DFT results

At the r²SCAN+U level, NiSeO4·H2O (space group C2/c) shows a mean Ni spin magnetic moment including the spin polarization it induces of 2 μ_B.
According to HSEsol, a (010) slab of LiSeAsS (space group Cm) (13.2 Å thick) has an E_vac − E_VBM of 5.53 eV.
According to r²SCAN+U shifted to the HSE06 gap, lanthanum cobalt oxide (space group C2/c) has a long-wavelength index of refraction of 2.28, an ε_inf of 5.21, a n at 589 nm of 2.36, a Δn (long-wavelength limit) of 0.117, a refractive-index anisotropy at 589 nm of 0.132 and a V-number of 22.
According to r2SCAN meta-GGA, itsiite (Ba2CaSi4B2O14) (remark: signs depend on the cell's orientation) has a second-order NLO tensor element d14 of -0.66 pm/V.
At the r2SCAN meta-GGA level, Pd2Pt6Zn (space group P42/mnm) shows a Fermi-level density of states g(E_F) in the presence of SOC of 0.98 per eV per atom.
According to r²SCAN+U, Ba3Mn2HfO9 (space group P63/mmc) (temperature: 600 K) has a 50% thermal conductivity accumulation frequency at 100 nm grain size of 71 cm^-1 and a 90% thermal conductivity accumulation frequency at 100 nm grain size of 301 cm^-1.
According to r2SCAN meta-GGA, CsNa2Be6(BO3)5 (space group C2) has an elastic constant C46 of 26.3 GPa.
According to r2SCAN meta-GGA, La2Co2Ge (space group C2/c) has a ρλ figure of merit along the worst transport axis of 47.4 ×10⁻¹⁶ Ω m².
According to r²SCAN and r²SCAN+rVV10, Cd3Se2S (space group Cc) (remark: signs depend on the cell's orientation) has a r33 of 4.19 pm/V, a r11 of -2.98 pm/V, a r62 of 2.97 pm/V, a r21 of 2.96 pm/V, a r42 of -2.13 pm/V and a r23 of -2.11 pm/V.
According to r2SCAN meta-GGA, Ti4Sn(PO4)6 (space group R-3) has an energy separation between the two highest valence bands of 0.37 eV.
According to r²SCAN0, β-magnesium silicide (ε_biax = +3% in the (110) plane, all other strains zero) has a computed band gap of 1.24 eV. In experiments on unstrained Mg2Si (cubic, Fm-3m), the band gap is 0.77 eV.
At the r2SCAN meta-GGA level, Zr2Pd2InSb (space group I-42d) shows a mean on-site interatomic force constant (IFC) for Zr of 156 N/m, a mean on-site interatomic force constant (IFC) for Pd of 149 N/m, a mean on-site interatomic force constant (IFC) for In of 135 N/m and a mean on-site interatomic force constant (IFC) for Sb of 151 N/m.
According to vdW-DF, the Hf_Nb defect in cesium hexachloroniobate(V) (space group R-3m) (substitution level 1/4) has a total spin moment per cell of 0.981 μ_B and a maximum site-projected spin moment of 0.120 μ_B.
According to a learned potential, on slabs that it relaxed and DFT didn't, Sc27GeN24 (space group P4mm) has an area-weighted surface energy of the Wulff shape (MLIP-relaxed slabs, no DFT relaxation) of 1.16 J/m2, a surface area share of the dominant form in the equilibrium morphology (slabs relaxed by ML potential, not DFT) of 50 %, a flatness of the equilibrium crystal shape from slabs relaxed with a machine-learning potential rather than DFT of 1.99, a Wulff shape elongation (MLIP-relaxed slabs, no DFT relaxation) of 1 and a sphericity of the equilibrium crystal shape from slabs relaxed with a machine-learning potential rather than DFT of 0.76.
At the GGA-PBEsol level, YCo2Si2 (space group I4/mmm) shows a lowest q = 0 optical phonon frequency ν_opt (minus sign if imaginary) of 177.3 cm^-1.
At the r2SCAN meta-GGA level, Ni3Ir8 (space group C2/m) shows a magnetization of 0.22 T and a spin polarisation P(E_F) of -16 %.